Calculated properties

## FrUF6 [R-3]
r2SCAN+U results
E_f: -3.66 eV atom⁻¹

## VS2/monolayer SnS2 junction
r2SCAN+rVV10 with HSE06 band edges results
remark: this method failed a lab check: a barrier's change between two contacts, against spectra
Schottky barrier to the conduction band: 0.623 eV
Schottky barrier to the valence band: 1.84 eV

## ordered In0.5Al0.5As [Amm2], Sn replacing In (8-fold site), 1 in 12
r²SCAN results
lattice parameter a: 16.10 angstrom
unit cell dimension b: 5.308 angstrom
unit cell dimension c: 5.974 angstrom
average nearest-neighbor distance at the 8-coordinate dopant site: 3.073 angstrom
lattice volume change on a per-atom basis: 0.246 %

## P63/mmc Ta3AlC2(0001) on R3m MoS2(0001)
r2SCAN+rVV10 results
remark: this method failed a lab check: work of separation
work of separation per unit area: 2.32 J/m^2

## K3CeBi2Te6 [C2/m]
r2SCAN+rVV10 shifted to the HSE06 gap results
refractive index at 589 nm normal to the ab plane: 2.66
refractive index for 589 nm light polarised parallel to the b-axis: 2.96
refractive index n_a at 589 nm: 2.97

## lithium hydrogen difluoride (LiHF2) [R-3m], positive charge carriers (holes)
r2SCAN with spin–orbit coupling results
remark: The holes are so heavy that they may hop rather than move in bands, which the calculation assumes
Seebeck coefficient α for a doping density of 1e+18/cm³ at 300 K: 810 μV/K
Seebeck coefficient α for a doping density of 1e+19/cm³ at 300 K: 612 μV/K
Seebeck coefficient α for a doping density of 1e+20/cm³ at 300 K: 415 μV/K
Seebeck coefficient α for a doping density of 1e+21/cm³ at 300 K: 225 μV/K

## Nb4MoGe3 [I4/mcm]
r²SCAN results
remark: metallic, and in good metals electrons carry most of the heat
Pugh's ratio B/G: 1.89
longitudinal sound velocity: 6.26 km/s
shear wave velocity: 3.48 km/s
mean sound velocity v_m: 3.88 km/s
Debye temperature (Θ_D): 455 K
κ_min: 1.1 W m-1 K-1

## BaCuCo2F8 [P-1]
r2SCAN+U results
mean atoms-in-molecules (AIM) basin volume for Ba: 24.9 Å3
mean atoms-in-molecules (AIM) basin volume for Cu: 9.4 Å3
mean atoms-in-molecules (AIM) basin volume for Co: 11.2 Å3
mean atoms-in-molecules (AIM) basin volume for F: 14.5 Å3

## TiH2(101) [I4/mmm] on an AlN(11-20) [P63mc] substrate
r2SCAN+rVV10 results
remark: this method failed a lab check: work of separation
work of separation per unit area: 1.58 J/m^2

## La3CoInS7 [P63], (10-10) surface, ending in half a plane of Co over S, from the bulk band edges
r²SCAN results
surface EA: 4.73 eV

## BaMn3(P2O7)2 [P21/c]
r2SCAN+U and HSE06 results
wavenumber of the most intense infrared band: 1167 1/cm
integrated intensity of the strongest infrared absorption band: 1400 km/mol
sum of infrared (IR) band intensities: 14921 km/mol
max. polar LO freq.: 1228 1/cm

## FrMnFeF6 [Imma]
r2SCAN+U results
calculated electronic band gap: 0.88 eV